formula  symmetry  theory  remark  result
FeBe3  P4/mmm  rVV10  not the ground state  unit cell volume (Z = 1) 33.88 Å³
orthorhombic Pd₅In₃  Pbam, orthorhombic  PBE  -  volume of the unit cell (Z = 2) 275.8 Å³; volume per atom 17.24 Å³